| Formula | Symmetry | System | Functional | Surface energy σ [J/m2] |
|---|---|---|---|---|
| cubic Ni₂₀Mg₃B₆(111) | Fm3̄m | no spin | GGA-PBEsol | 2.32 |